DFT results

Within r²SCAN, Ru5 Si4 Ti1 [P4/mmm, no. 123] is found to have a formation energy per atom of -0.70 eV atom⁻¹. Within r²SCAN, Ga8 Ir2 Mn1 [C2/m, no. 12] is found to have a compression modulus of 91 GPa. Ba5 Cr5 O14 [C2/m, no. 12] was studied in r2SCAN+U, where its Pugh ratio (K/G) equals 2.00, its longitudinal sound velocity vL equals 5.66 km/s, its transverse elastic wave velocity vt equals 3.10 km/s, its mean sound velocity vm equals 3.45 km/s, its ΘD equals 425 K and its minimum lattice contribution to the thermal conductivity equals 1.1 W m-1 K-1. Within r²SCAN, Ba2 Cu1 Ga7 [P-4m2, no. 115] is found to have an unscreened intraband plasma energy of 4.03 eV, a smallest eigenvalue of the unscreened plasma frequency tensor of 2.93 eV, an energy of the lowest plasmon mode of 12.02 eV, a LSPR quality factor −ε′/ε″ (λ = 633 nm) of 0.04, an absorptance averaged over the solar spectrum in the opaque limit of 39 % and a daylight transmittance of a 10 nm film of 20 %. Within HSE06 fit to orders, M-type hexaferrite BaM (transition: Curie) is found to have a TC^MFA (HSE06 total-energy mapping) of 873 K, a Curie-Weiss temperature from HSE06 energy mapping of -948 K, a spin-wave bandwidth (HSE06, total-energy mapping) of 130 meV and a HSE06 spin wave stiffness coefficient from exchange constants fitted to spin configurations of 441 meV Å². Cr2 V2 W1 [Cmcm, no. 63] was studied in r²SCAN, where its electric field gradient Vzz at W equals 2.29 ×10²¹ V/m² and its EFG asymmetry parameter η at the W site equals 0.68. CrCu3 [Pmmn] (+2% biaxial strain in the (001) plane, other dimensions held) was studied in GGA-PBEsol, where its average distance from each atom to its closest neighbor equals 2.541 Å, its minimum first-shell distance around Cu equals 2.531 Å and its maximum first-shell Cu–neighbour separation r_max equals 2.695 Å. Within r²SCAN, Ir3 La2 Pt1 Sb4 [P-4m2, no. 115] is found to have an unscreened intraband plasma energy of 3.78 eV, a smallest eigenvalue of the unscreened plasma frequency tensor of 2.65 eV, an energy of the lowest plasmon mode of 15.90 eV, an absorptance averaged over the solar spectrum in the opaque limit of 49 %, a daylight transmittance of a 10 nm film of 36 % and a spectral width of the indefinite-permittivity range of 0.00 eV.